Computed values

When TiP2S6 [R3] is calculated with r2SCAN, the crystallographic density Dx is 2.38 g/cm3, the E_hull (compound itself excluded from the hull) is 21 meV atom⁻¹ and the cohesive energy Ec is 3.92 eV/atom. When Mn₂F₅ [C2/m] is calculated with r²SCAN+U, the crystallographic density Dx is 3.28 g/cm3 and the E_hull (compound itself excluded from the hull) is 8 meV atom⁻¹. When Mn2F5 (phase not stated) is measured, the density is 3.86 g/cm³ (powder, directly measured, not X-ray). When LiNi₄O₄F [C2/m] is calculated with r²SCAN+U, the crystallographic density Dx is 5.93 g/cm3 and the E_hull (compound itself excluded from the hull) is 64 meV atom⁻¹. We ran r2SCAN on FeGaO₃ [Pc] and found that its crystallographic density Dx is 5.55 g/cm3, its E_hull (compound itself excluded from the hull) is 52 meV atom⁻¹ and its cohesive energy Ec is 5.04 eV/atom. In experiments on FeGaO3 (Pna21), the density is 5330 kg/m³.